Simulation summary

Within DFT-r2SCAN, URbO₃Cl (#11) is found to have a Pugh's ratio B/G of 1.66, a longitudinal acoustic velocity of 3.00 km/s, a transverse wave speed cT of 1.73 km/s, a mean sound velocity vm of 1.92 km/s, a Debye temp. of 207 K and a κL,min of 0.47 W/m·K. Ba3InSe4Br (I4/mcm) (at 300 K) was studied in r2SCAN+rVV10, where its size of cubic forces relative to harmonic forces in per cent for classical thermal motion equals 21, its percent 4-phonon contribution to τ⁻¹ of heat-carrying phonons equals 24 and its off-diagonal contribution to lattice thermal conductivity in percent equals 38. Within r2SCAN+rVV10, a-Zn₂₉.₂Ge₆.₂W₅.₈O₅₈.₈ (remark: a learned potential made the glass) is found to have a mean Born effective charge of germanium of 3.31 e, a mean Born effective charge of oxygen of -1.95 e, a mean Born effective charge of tungsten of 5.30 e and a mean Born effective charge of zinc of 2.20 e. Within r2SCAN with HSE06's shift, a-SiB₇.₅₇₁C₅.₇₁₄ (2.475 g/cm3) (remark: a learned potential made the glass; this method failed a lab check: refractive index) is found to have a n at 633 nm of 3.138. Within r2SCAN+U, V₂ZrO₅ (#36) is found to have a magnetic moment per atom of 0.0 μB per atom. Within r2SCAN+U, cerium(III) oxychloride (CeOCl) (#129) is found to have an abs(CQ) for Cl of 1.42 MHz and a position of the highest-frequency peak in the chlorine NQR spectrum of 0.746 MHz. GaNi₁₂Cr₃ (#123) was studied in r2SCAN + SOC, where its spin magnetisation equals 0.38 T. C10H14B2Cl4MnN2O4 (P-1) was studied in r2SCAN+rVV10, where its Pugh's ratio B/G equals 2.54, its longitudinal acoustic velocity equals 4.30 km/s, its transverse wave speed cT equals 2.18 km/s, its mean sound velocity vm equals 2.45 km/s, its Debye temp. equals 332 K and its κL,min equals 1.0 W/m·K. A (011̄2)-oriented surface of MoV₃O₆ (#146) was studied in DFT-r2SCAN, where its specific surface energy equals 1.4 J m-2. Within MACE-MPA-0 (machine-learned potential), HfNbRuCu (Pmmm) is found to have a bulk modulus of 145 GPa. Within r2SCAN with HSE06 band edges, a vanadium-on-germanium substitution in silver metagermanate (Ag₂GeO₃) (#19) (equilibrated with the crystal's decomposition phases) is found to have a defect formation energy of the 0 charge state for EF at the valence band edge of 1.05 eV. Within r2SCAN+rVV10 shifted to the HSE06 gap, Rb2PtAs2 (Cmcm) is found to have a refractive index along the a axis at 589 nm of 3.48, a refractive index for 589 nm light polarised parallel to the b-axis of 3.66 and an index of refraction along c at a wavelength of 589 nm of 4.38. A fluorine-on-sulfur substitution in AlZnAsS (#160) (in the growth environment that most promotes this defect) was studied in r2SCAN with HSE06 band edges, where its defect formation energy of the +1 charge state for EF at the valence band edge equals 0.62 eV, its defect formation energy of the 0 charge state for EF at the valence band edge equals 2.67 eV, its defect formation energy of the -1 charge state for EF at the valence band edge equals 3.89 eV, its defect formation energy of the -2 charge state for EF at the valence band edge equals 6.44 eV and its defect formation energy of the -3 charge state for EF at the valence band edge equals 9.15 eV. A silicon-on-gallium substitution in ordered GaAs₀.₇₅P₀.₂₅ (#215) was studied in r2SCAN with HSE06 band edges, where its (+1/0) CTL above the VBM equals 1.66 eV and its donor ionization energy (+1/0) equals 0.01 eV. C₁₅H₁₆O₄ (#4) was studied in DFT-HSE06, where its computed band gap equals 4.2 eV. Zr2Mo4C3As3 (C2/c) was studied in DFT-r2SCAN, where its plasma energy equals 2.55 eV, its square root of the mean-square Fermi velocity equals 2.86 ×10⁵ m/s, its interconnect figure of merit ρλ equals 23.1 ×10⁻¹⁶ Ω m², its plasma frequency along the direction where it is lowest equals 2.16 eV, its maximum plasma energy ħω_p equals 2.97 eV and its product of bulk resistivity and mean free path (ρ0λ) along the optimal axis equals 18.4 ×10⁻¹⁶ Ω m². Within r2SCAN shifted to the HSE06 gap, Np₂ZnBa₃O₉ (#164) is found to have a n(E ⊥ c) at 589 nm of 2.15 and an index of refraction along c at a wavelength of 589 nm of 2.16. USeI (#59) was studied in r2SCAN+rVV10, where its magnetic moment per atom equals 0.0 μB per atom. Within r2SCAN+U, barium nickel vanadate (BaNi₂V₂O₈) (#148) (calculated at 300 K) is found to have a size of cubic forces relative to harmonic forces in per cent for classical thermal motion of 16, a percent 4-phonon contribution to τ⁻¹ of heat-carrying phonons of 9 and an off-diagonal contribution to lattice thermal conductivity in percent of 10. Within r2SCAN+U, gamma-cobalt(II) metavanadate is found to have a 44 component of the elastic stiffness tensor in Voigt notation of 61.3 GPa, a 55 component of the elastic stiffness tensor in Voigt notation of 61.7 GPa, a 66 component of the elastic stiffness tensor in Voigt notation of 47.6 GPa, a 14 component of the elastic stiffness tensor in Voigt notation of 3.9 GPa, a 15 component of the elastic stiffness tensor in Voigt notation of -3.2 GPa and a 16 component of the elastic stiffness tensor in Voigt notation of -7.4 GPa. GaCuMn₄C₂ (#187) was studied in DFT-r2SCAN, where its ρλ along the worst axis equals 113 ×10⁻¹⁶ Ω m². The (21-2) surface of Mn4IrGa (P21/m) was studied in DFT-r2SCAN, where its vacuum work function equals 4.5 eV. Within r2SCAN+rVV10, CsTlBr4 (P212121) is found to have an energy above the convex hull of 4 meV atom⁻¹, a cohesion energy of 2.64 eV atom⁻¹, a volumetric mass density of 4.95 g/cm³ and a SOC-corrected formation energy of -1.120 eV atom⁻¹. Within r2SCAN+D3(BJ), ordered As₂Te₁.₅S₁.₅ (#8) ((001) biaxial strain, ε = +1.2%) (remark: doubtful) is found to have an average electron effective mass of 0.27 m0.